* PdPt₃S₄Se₄ [P-1, triclinic]: PBEsol volume of the conventional unit cell 255.7 Å³, number of atoms in the cell 12
* Co₃Ni [P4/nmm, tetragonal]: EAM (force field) conventional cell volume (8 atoms) 88.78 Å³
* YV2Ga2 [I4/mmm]: r²SCAN unit cell volume (10 atoms) 175.0 Å³
* Ba₃Se₅Si [Pnma, orthorhombic]: r2SCAN+rVV10 volume of the unit cell (36 atoms) 1088 Å³
* Cd₃HgS₂Se₂ [Pmm2, orthorhombic]: r²SCAN cell volume 217.9 Å³, number of formula units Z 1
* PbCaVO4 [I4mm]: PET-OMat-S (machine-learned potential) unit cell volume 188.7 Å³, number of atoms in the cell 14, volume per atom 13.48 Å³
* AlLa₂MoO₆ [P2₁/c, monoclinic]: r²SCAN unit cell volume 242.8 Å³, number of formula units Z 2, volume per atom 12.14 Å³
* C₂VWZr [R3m, rhombohedral]: PET-OMat-S (machine-learned potential) cell volume (hexagonal axes) 184.4 Å³, number of atoms in the cell 15, volume per atom 12.29 Å³
* CK₂SSn₂ [P3m1, trigonal]: PBE conventional cell volume (6 atoms) 154.1 Å³, volume per atom 25.68 Å³
* Ga₂S₄Zn [Fd-3m, cubic]: r²SCAN unit cell volume 1044 Å³, number of formula units Z 8, volume per atom 18.64 Å³
* O₄TiV [Pmc2₁, orthorhombic]: MACE-MPA-0 (machine-learned potential) cell volume V 203.9 Å³, number of formula units Z 2
* Ag₄BaGe₂Si₂Sr [Amm2, orthorhombic]: r²SCAN cell volume V 432.2 Å³, number of formula units Z 2
* Al₃GaO₆ [R3, rhombohedral]: SevenNet-l3i5 (machine-learned potential) cell volume (hexagonal axes) 271.9 Å³, number of formula units Z 3, volume per atom 9.064 Å³
* MgRb₂Se₄Si [I-42m, tetragonal]: MACE-MPA-0 (machine-learned potential) unit cell volume (Z = 2) 483.9 Å³
* Sc3Pd2Zn9 [Immm]: r²SCAN cell volume V 450.0 Å³, number of atoms in the cell 28
* Lu2Si2O7 [Fd-3m]: MACE-MPA-0 (machine-learned potential) cell volume (Z = 8) 870.5 Å³
* Ga₆LaNi₂Pt₂ [Amm2, orthorhombic]: SevenNet-0 (machine-learned potential) unit-cell volume (22 atoms) 365.2 Å³, volume per atom 16.60 Å³
* C₁₀H₁₃N₅O₄ [P2₁, monoclinic]: r2SCAN+rVV10 cell volume V 543.4 Å³, number of formula units Z 2, volume per atom 8.490 Å³
* ZrTi3B2S2 [P3m1]: optB88-vdW cell volume V 113.2 Å³, number of formula units Z 1
* Ga₄InZn₂ [Immm, orthorhombic]: r²SCAN unit cell volume 256.5 Å³, number of formula units Z 2
* Bi₂Cs₅PSn [P2₁/c, monoclinic]: r2SCAN+rVV10 volume of the unit cell (36 atoms) 1598 Å³
* Pb₃S₄Sn [Amm2, orthorhombic]: r²SCAN volume of the conventional unit cell (Z = 2) 418.0 Å³
* B1 InN: MACE-MPA-0 (machine-learned potential) unit cell volume (Z = 4) 103.5 Å³, volume per atom 12.93 Å³
* IrPSr [P2₁3, cubic]: r²SCAN volume of the conventional unit cell (12 atoms) 255.0 Å³, volume per atom 21.25 Å³
* La₄OZn₂ [I4/mmm, tetragonal]: r²SCAN unit-cell volume 377.4 Å³, number of formula units Z 2
* Cs₂HgNa₂Se₂ [P3m1, trigonal]: r²SCAN volume of the conventional unit cell 283.5 Å³, number of atoms in the cell 7
* NbS₃Sr [Pm-3m, cubic]: PBEsol volume of the conventional unit cell (5 atoms) 110.0 Å³
* wurtzite SZn: MACE-MPA-0+D3(BJ) (machine-learned potential) cell volume 78.13 Å³, number of formula units Z 2
* famatinite-type AsCu₃Se₄: r²SCAN unit cell volume 342.2 Å³, number of atoms in the cell 16, volume per atom 21.39 Å³
* CuSi₂ [Fm-3m, cubic]: OFR2 volume of the unit cell (Z = 4) 176.3 Å³
* β-N₄Si₃ [P6₃/m, hexagonal]: r²SCAN unit cell volume 145.6 Å³, number of atoms in the cell 14, volume per atom 10.40 Å³
* HfN₅Y₄ [C2/m, monoclinic]: r²SCAN unit-cell volume (20 atoms) 277.6 Å³